First-principles data

Mo2Al8Si (space group C2/m, No. 12)
functional: r²SCAN
nearest neighbours (Mo–Si): 2.36 Å
nearest neighbours (Al–Al): 2.58 Å
nearest neighbours (Mo–Al): 2.62 Å

SrSi(PO4)2 (space group C2/m, No. 12)
functional: HSE06
calculated band gap: 7.49 eV

C18H12Br2S4 (space group P2_1/c, No. 14)
functional: r²SCAN+rVV10
band centre from the valence band top (filled shells, Br 4p): -3.91 eV

CaZn2(PO4)2 (space group P-1)
functional: r²SCAN
mean on site force constant (Ca): 111 N/m
mean on site force constant (Zn): 185 N/m
mean on site force constant (P): 1016 N/m
mean on site force constant (O): 345 N/m

P4/mmm MnPt(001) on F-43m CuBr(100)
functional: r²SCAN+rVV10
shortest distance across: 2.55 Å
interface dipole: -0.410 eV

MgIr7 (space group Fm-3m)
functional: r²SCAN
plasma frequency: 7.27 eV
rms Fermi velocity: 6.20 ×10⁵ m/s
resistivity times mean free path: 6.28 ×10⁻¹⁶ Ω m²

TaO (space group Pm-3m, No. 221)
functional: r²SCAN
superconducting temperature at other mu star (0.10): 2.5 K
superconducting temperature at other mu star (0.16): 0.77 K

InGa4Sn2 (space group C2/c, No. 15)
functional: r²SCAN
energy of formation: 0.09 eV per atom

Mg2RuIrSn4 (space group Amm2)
functional: r²SCAN
elastic constant (C44): 33.8 GPa
elastic constant (C55): 35.8 GPa
elastic constant (C66): 80.2 GPa

ordered Sn0.875Si0.125 (space group I-42m, No. 121)
functional: PET-OMAD-S (machine-learned potential)
lowest optical phonon at the zone centre (negative if imaginary): -63.61 cm⁻¹

MnFeS3 (space group P21/m)
functional: r²SCAN
elastic constant (C46): -3.5 GPa

Co7Pt (space group Fm-3m, No. 225)
functional: r²SCAN
bulk modulus: 209 GPa